Calculated properties

Q: What does DFT-r2SCAN give for BaPd₃Ag₂ in P6/mmm?
A: The magnitude of the Pd quadrupole coupling constant is 122 MHz, the highest Pd NQR frequency is 35.0 MHz, the V_zz(Ag) is -12.7 ×10²¹ V/m² and the asymmetry parameter of the electric field gradient at Ag is 0.00.